## As2K2OSc2 (I4/mmm, #139)
r2SCAN shifted to the HSE06 gap results
zero-frequency electronic refractive index: 3.00
electronic dielectric constant: 8.99
n at 589 nm: 2.98
birefringence Δn at long wavelengths: 0.431
optical anisotropy Δn (589 nm): 0.179
direct absorption edge (α = 1 μm⁻¹): 0.76 eV

## PdPtS2 (Pmmm)
r2SCAN shifted to the HSE06 gap results
zero-frequency electronic refractive index: 3.42
electronic dielectric constant: 11.7
n at 589 nm: 4.02
birefringence Δn at long wavelengths: 0.810
optical anisotropy Δn (589 nm): 1.335
direct absorption edge (α = 1 μm⁻¹): 1.29 eV

## MnS6Sn3 (P21/m, #11)
r2SCAN shifted to the HSE06 gap results
zero-frequency electronic refractive index: 3.07
electronic dielectric constant: 9.41
n at 589 nm: 3.25
birefringence Δn at long wavelengths: 0.091
optical anisotropy Δn (589 nm): 0.558
direct absorption edge (α = 1 μm⁻¹): 1.33 eV

## dysprosium orthoaluminate perovskite
r2SCAN shifted to the HSE06 gap results
zero-frequency electronic refractive index: 1.90
electronic dielectric constant: 3.63
n at 589 nm: 1.93
birefringence Δn at long wavelengths: 0.029
optical anisotropy Δn (589 nm): 0.031
Abbe no.: 64

## C24H32Cl4N8O2Pt (P-1, #2)
r2SCAN+rVV10 shifted to the HSE06 gap results
zero-frequency electronic refractive index: 1.79
electronic dielectric constant: 3.21
n at 589 nm: 1.86
birefringence Δn at long wavelengths: 0.157
optical anisotropy Δn (589 nm): 0.210
Abbe no.: 14

## antipovite (Cu5O10P2)
r2SCAN shifted to the HSE06 gap results
zero-frequency electronic refractive index: 1.93
electronic dielectric constant: 3.74
n at 589 nm: 2.01
birefringence Δn at long wavelengths: 0.199
optical anisotropy Δn (589 nm): 0.232
Abbe no.: 15

## BrFPd (R-3m, #166)
r2SCAN+rVV10 shifted to the HSE06 gap results
zero-frequency electronic refractive index: 2.22
electronic dielectric constant: 4.95
n at 589 nm: 2.43
birefringence Δn at long wavelengths: 0.138
optical anisotropy Δn (589 nm): 0.200
direct absorption edge (α = 1 μm⁻¹): 2.60 eV

## K2NbO2F3 (Pnma)
r2SCAN shifted to the HSE06 gap results
zero-frequency electronic refractive index: 1.66
electronic dielectric constant: 2.74
n at 589 nm: 1.68
birefringence Δn at long wavelengths: 0.102
optical anisotropy Δn (589 nm): 0.112
Abbe no.: 35